Crystal; Space group; System; Functional; Remark; Result
Bi2S3O12; C2/c, monoclinic; Br incorporated on the O sublattice (site 1 of 6), 1 of 24 replaced; DFT-PBEsol; -; "total spin moment per cell 1 Bohr magnetons; largest atomic spin magnetic moment 0.347 Bohr magnetons"
chalcopyrite zinc tin phosphide; I-42d, tetragonal; Ni incorporated on the Zn sublattice, 1 of 8 replaced; DFT-PBEsol; doubtful: the moment doesn't fit the electron count, so bands are partly filled on this k-mesh; "total spin moment per cell 0.591 Bohr magnetons; largest atomic spin magnetic moment 0.209 Bohr magnetons"
y-yttrium disilicate; -; Ti incorporated on the Y sublattice, 1 of 8 replaced; r2SCAN+D3(BJ)-ATM; -; "total spin moment per cell 1 Bohr magnetons; largest atomic spin magnetic moment 0.782 Bohr magnetons"
Ca3ZnMnO6; R-3c, rhombohedral; Ga incorporated on the Zn sublattice, 1 of 4 replaced; r2SCAN+rVV10; "not the ground state; doubtful: the run may have ended in a false, metastable or unconverged electronic or spin state"; "total spin moment per cell 11 Bohr magnetons; largest atomic spin magnetic moment 2.446 Bohr magnetons"
Ti6CoGa2; P-62m, hexagonal; Mn incorporated on the Ti sublattice (14-fold site), with 8.33% manganese; hybrid DFT (HSE06); doubtful; total spin moment per cell 0.229 Bohr magnetons
Rb2NaScBr6; I4/m, tetragonal; neutral interstitial H, periodic cell with 30 atoms; DFT (LDA); -; "total spin moment per cell 1 Bohr magnetons; largest atomic spin magnetic moment 0.618 Bohr magnetons"
ZrGeO4 (zirconium germanate); C2/c, monoclinic; Ir incorporated on the Ge sublattice, 1 of 4 replaced; DFT-PBEsol; -; "total spin moment per cell 1 Bohr magnetons; largest atomic spin magnetic moment 0.621 Bohr magnetons"
1T-platinum disulfide; -; Co incorporated on the Pt sublattice, with 16.7% cobalt; DFT (LDA); doubtful; "total spin moment per cell 0.000 Bohr magnetons; largest atomic spin magnetic moment 0.000 Bohr magnetons"
BaAg2SiSTe3; P1; Bi substituting for Te (site 3 of 3), 16.7% Bi; DFT-PBEsol; doubtful; "total spin moment per cell 0.209 Bohr magnetons; largest atomic spin magnetic moment 0.035 Bohr magnetons"
MgO (magnesium oxide); -; Au incorporated on the Mg sublattice, 1 of 16 replaced; DFT (r2SCAN); -; "total spin moment per cell 0.999 Bohr magnetons; largest atomic spin magnetic moment 0.522 Bohr magnetons"
ZrSnS3Se; P3m1; La substituting for Zr (site 2 of 2), 1 in 6; rev-vdW-DF2; doubtful; "total spin moment per cell 0.281 Bohr magnetons; largest atomic spin magnetic moment 0.044 Bohr magnetons"
pyrochlore calcium pyrotantalate; -; Pt incorporated on the Ta sublattice, 1 of 8 replaced; DFT-PBEsol; -; "total spin moment per cell 1 Bohr magnetons; largest atomic spin magnetic moment 0.157 Bohr magnetons"
WMo3Se5Te3; Pm, monoclinic; neutral W-on-Te antisite defect (site 3 of 3), periodic cell with 24 atoms; r2SCAN+rVV10; -; "total spin moment per cell 2 Bohr magnetons; largest atomic spin magnetic moment 0.989 Bohr magnetons"
Ca4BiTe2Br; I4/mmm, tetragonal; Sb incorporated on the Te sublattice, 1 of 10 replaced; N12; doubtful; "total spin moment per cell 0.167 Bohr magnetons; largest atomic spin magnetic moment 0.016 Bohr magnetons"
NiMoF6; R-3, rhombohedral; neutral interstitial H, periodic cell with 32 atoms; TASK; -; "total spin moment per cell 1 Bohr magnetons; largest atomic spin magnetic moment 2.230 Bohr magnetons"
Ca4Al5NiO13; P-42c; middle pair; r2SCAN+rVV10; -; "total spin moment per cell 6 Bohr magnetons; largest atomic spin magnetic moment 1.974 Bohr magnetons"
6H-silicon carbide; -; Au incorporated on the Si sublattice (site 3 of 3), 1 of 24 replaced; DFT (LDA); doubtful: the moment doesn't fit the electron count, so bands are partly filled on this k-mesh; "total spin moment per cell 0.778 Bohr magnetons; largest atomic spin magnetic moment 0.146 Bohr magnetons"
alpha-nickel molybdate; C2/m, monoclinic; Mg incorporated on the Mo sublattice (site 1 of 2), 1 of 4 replaced; N12; -; "total spin moment per cell 6.001 Bohr magnetons; largest atomic spin magnetic moment 1.450 Bohr magnetons"
KYIn2Cl6; R3; Sr substituting for Y, 1 in 4; DFT (r2SCAN); -; "total spin moment per cell 1 Bohr magnetons; largest atomic spin magnetic moment 0.351 Bohr magnetons"
SrCu2SiS4; I-42m, tetragonal; In incorporated on the Si sublattice, 1 of 4 replaced; r2SCAN+D3(BJ)-ATM; doubtful; total spin moment per cell 0.903 Bohr magnetons
Sr3Ca3As4P2; P-62m, hexagonal; neutral P vacancy defect, periodic cell with 36 atoms; DSH; -; "total spin moment per cell 1 Bohr magnetons; largest atomic spin magnetic moment 0.040 Bohr magnetons"
2H-chromium disulfide; -; Bi incorporated on the Cr sublattice, 1 of 8 replaced; rVV10; doubtful; total spin moment per cell 1 Bohr magnetons
SrGa2B2O7; Cmcm, orthorhombic; N incorporated on the O sublattice (site 4 of 4), with 3.57% nitrogen; mTASK; -; "total spin moment per cell 1 Bohr magnetons; largest atomic spin magnetic moment 0.616 Bohr magnetons"
K3Ta2BiO9; P-3m1; Hf substituting for Ta, 1 in 4; DD-RSH-CAM; doubtful; total spin moment per cell 1 Bohr magnetons